Task: estimate the r2SCAN+rVV10 result for ScGeO<sub>2</sub>(BO<sub>3</sub>) (P2<sub>1</sub>/c, #14).
Answer: total magnetic moment per formula unit 0.00 μB

Task: estimate the DFT (r2SCAN) result for pyrite-type PdAs<sub>2</sub>.
Answer: M<sub>tot</sub> 0.00 μB per formula unit

Q: What does DFT (r2SCAN) give for YSiBO<sub>5</sub> (C2/c, #15)?
A: The magnetic moment per formula unit is 0.00 μB.

Q: What does DFT (r2SCAN) give for YPd2Be2 (P4/mmm)?
A: The net moment is 0.00 μB/formula unit.

Task: estimate the DFT (r2SCAN) result for D03 Fe<sub>3</sub>Si.
Answer: total spin moment 6.55 μB per formula unit

Task: estimate the DFT (r2SCAN) result for Y<sub>4</sub>Fe<sub>2</sub>InGe<sub>4</sub> (C2/m, #12).
Answer: net moment per formula unit 5.01 μB

Q: What does hybrid DFT (HSE06) give for LiSi3BO8 (P1)?
A: The magnetic moment is 0.00 μB per formula unit.

Q: What does DFT (r2SCAN) give for Zr2Rh2Pb (P4/mbm)?
A: The magnetic moment is 0.00 μB/formula unit.

Q: What does DFT (r2SCAN) give for La2PdPtP2 (P-6m2)?
A: The total magnetic moment is 0.00 μB/formula unit.

Task: estimate the DFT (r2SCAN) result for Ac<sub>4</sub>Tc<sub>6</sub>O<sub>19</sub> (I23, #197).
Answer: magnetic moment 0.00 μB/formula unit

Q: What does DFT (r2SCAN) give for PrBS<sub>3</sub> (P-1, #2) (remark: 4f moments left out)?
A: The magnetic moment per formula unit is 0.00 μB.

Task: estimate the DFT (PBEsol) result for Fe<sub>2</sub>PtCo (Pmmm, #47) (remark: another spin order may be lower).
Answer: total magnetic moment 7.31 μB per formula unit

Task: estimate the HSE06+D3 result for Ir<sub>3</sub>PSe<sub>4</sub> (Cc, #9).
Answer: magnetic moment per formula unit 0.00 μB

Q: What does DFT (r2SCAN) give for YFeGe<sub>3</sub> (Cmcm, #63)?
A: The net moment is 0.00 μB/formula unit.

Task: estimate the DFT (r2SCAN) result for ScHf3C4 (R-3m).
Answer: total magnetic moment per formula unit 0.00 μB

Task: estimate the DFT (r2SCAN) result for Gd2O3 (Ia-3) (remark: the magnetic order is undecided).
Answer: M<sub>tot</sub> per f.u. 0.00 Bohr magnetons

Q: What does r2SCAN+U give for NiGe(BO<sub>3</sub>)<sub>2</sub> (R-3, #148) (remark: the magnetic order is undecided)?
A: The total magnetic moment is 2.0 μB per formula unit.

Task: estimate the DFT (r2SCAN) result for SrNi<sub>5</sub>P<sub>2</sub> (Immm, #71).
Answer: magnetic moment per formula unit 0.42 μB

Task: estimate the DFT (r2SCAN) result for Ba<sub>8</sub>Pt<sub>5</sub> (Amm2, #38).
Answer: net magnetic moment 0.00 μB per formula unit

Q: What does r2SCAN+U give for CaFe4V2O12 (R3m)?
A: The magnetic moment per formula unit is 0.00 μB.

Q: What does r2SCAN+rVV10 give for Na3InCl6 (P-31c)?
A: The total spin moment is 0.00 μB per formula unit.

Task: estimate the DFT (r2SCAN) result for LuAlO<sub>3</sub> perovskite.
Answer: magnetic moment 0.00 μB per formula unit

Q: What does DFT (r2SCAN) give for Ti<sub>2</sub>RuAl (Fm-3m, #225)?
A: The net moment per formula unit is 0.00 μB.

Q: What does r2SCAN+rVV10 give for half-Heusler HfPtGe (F-43m)?
A: The net moment per formula unit is 0.00 μB.

Q: What does DFT (r2SCAN) give for Hf<sub>3</sub>CO<sub>4</sub> (R-3m, #166)?
A: The magnetic moment per formula unit is 0.00 μB.

Q: What does DFT (r2SCAN) give for Ca<sub>2</sub>Au<sub>3</sub>Zn<sub>14</sub> (R-3m, #166)?
A: The magnetic moment per formula unit is 0.00 μB.

Q: What does DFT (PBEsol) give for CdAlBiTe (R3m)?
A: The total spin moment per formula unit is 0.00 μB.

Q: What does DFT (LDA) give for Heusler VCo<sub>2</sub>Si?
A: The total spin moment is 2.12 μB per formula unit.

Task: estimate the DFT (r2SCAN) result for NaPt2Cu3 (Cmmm).
Answer: total spin moment per formula unit 0.00 μB

Task: estimate the DFT (r2SCAN) result for ScTiB4 (P6/mmm).
Answer: total magnetic moment per formula unit 0.00 μB

Q: What does DFT (r2SCAN) give for Ca15Pd(O2)16 (I4/mmm)?
A: The net moment per formula unit is 0.00 μB.

Q: What does DFT (r2SCAN) give for Pt<sub>4</sub>Cu<sub>5</sub>Al (P4/m, #83)?
A: The total magnetic moment is 0.00 μB/formula unit.